Calculations on orthorhombic B2 Cr2 Ni1 (Immm) with r2SCAN (remark: without LO-TO splitting) yield a highest-frequency Γ mode without LO–TO splitting of 866 cm^-1.
With MACE-MPA-0 (machine-learned potential), we obtain for tetragonal Cu1 Pt1 W1 (P4/nmm) (under biaxial strain of +1% in the (110) plane) (remark: without LO-TO splitting) a highest-frequency Γ mode without LO–TO splitting of 200 cm^-1.
With PBEsol, we obtain for tetragonal Au1 Pd1 Pt1 Ta1 (I-4m2) (remark: without LO-TO splitting) a highest-frequency Γ mode without LO–TO splitting of 185 cm^-1.
Calculations on trigonal Ag1 B1 Pt2 (P-3m1) with HSE06 (remark: without LO-TO splitting) yield a highest-frequency Γ mode without LO–TO splitting of 500 cm^-1.
Calculations on trigonal O1 Sc6 (P-31m) (at p = 0.5 GPa) with r2SCAN (remark: without LO-TO splitting) yield a highest-frequency Γ mode without LO–TO splitting of 363 cm^-1.
Calculations on La2Sc3In2N7 (R3m) with MACE-MPA-0 (machine-learned potential) (remark: without LO-TO splitting) yield a highest-frequency Γ mode without LO–TO splitting of 556 cm^-1.
With r2SCAN+rVV10, we obtain for rhombohedral Sc2 Te3 (R-3) (remark: without LO-TO splitting) a highest-frequency Γ mode without LO–TO splitting of 281 cm^-1.
With PBEsol, we obtain for Rb2OsO2F4 (C2/m) (+0.75% shear strain between [010] and [100]) (remark: without LO-TO splitting) a highest-frequency Γ mode without LO–TO splitting of 934 cm^-1.